First-principles data

r²SCAN gives Pd2NbAl (space group P4/mmm, #123) a nearest neighbours (Pd–Al) of 2.59 Å and a nearest neighbours (Nb–Nb) of 2.87 Å.
r²SCAN predicts that Mg2AgSb (space group Fm-3m, #225) has a calculated band gap of 0.00 eV.
r²SCAN predicts that TiTaPt2 (space group P4/mmm, #123) has a field gradient Vzz (Ti) of 0.43 ×10²¹ V/m², a field gradient's asymmetry (Ti) of 0.00, a quadrupole coupling size (Ti) of 2.54 MHz, a highest NQR line (Ti) of 0.545 MHz and a field gradient's asymmetry (Ta) of 0.00.
r²SCAN predicts that Hf6O (space group R-3, #148) has a states at the Fermi level of 0.26 per eV per atom.